crystal	symmetry	theory	work function [eV]
NbMn2(110) slab	Fd-3m	r2SCAN+rVV10	4.1